Calculated properties

[LDA] ordered PbS₀.₈Se₀.₂ (010) surface (space group Immm, No. 71), film thickness 11.9 Å: CBM depth below vacuum = 3.7 eV
[PBEsol] fcc lanthanum trihydride (110) surface, film thickness 11.7 Å: CBM depth below vacuum = 1.9 eV
[HSE06@PBE] ordered Cd₀.₅Hg₀.₅S (112̄0) surface (space group P3m1, No. 156), film thickness 6.2 Å: CBM depth below vacuum = 4.0 eV
[PBEsol] ordered AlP₀.₅As₀.₅ (112̄0) surface (space group R3m, No. 160), film thickness 17.8 Å: CBM depth below vacuum = 4.6 eV
[revPBE] W2SSe3 (space group P2/m), sheet, 2 layers: CBM depth below vacuum = 3.4 eV
[PBE+rVV10L] theta-alumina (001) surface, film thickness 21.9 Å: CBM depth below vacuum = 3.7 eV [experiment: Al2O3 (phase not stated): surface electron affinity = 1 eV]
[PBEsol] SnSi2CGe2 (space group Imm2), (100) surface, 3.6 Å film: CBM depth below vacuum = 4.0 eV
[HSE06@PBE] PbSn2O3 (space group Pmmn), sheet, 2 layers: CBM depth below vacuum = 2.9 eV
[PBEsol] pseudobrookite magnesium dititanate (001) surface, film thickness 5.0 Å: CBM depth below vacuum = 3.3 eV
[PBEsol] PbO, sheet, +1% biaxial strain in its plane: CBM depth below vacuum = 2.1 eV
[PBE] YSc4N5 (space group I4/m), (001) surface, 4.6 Å film: CBM depth below vacuum = 2.6 eV
[PBE+D3(BJ)] antimony telluride (space group R3̄m, No. 166), atomically thin sheet, 3-layer: CBM depth below vacuum = 4.3 eV